r2SCAN meta-GGA run on Ag2RhF6 (space group P42/mnm) (remark: has imaginary modes; without LO-TO splitting) finished: top optical phonon = 528 cm⁻¹